DFT results

## Ti₂Nb₃Mo₄ [P3̄m1, no. 164]
vdW-DF-cx results
volume of the conventional unit cell (9 atoms): 144.8 Å³
volume per atom: 16.09 Å³

## Ge2ScGa3S8 [C222]
SevenNet-0 (machine-learned potential) results
conventional cell volume: 570.0 Å³
number of atoms in the cell: 28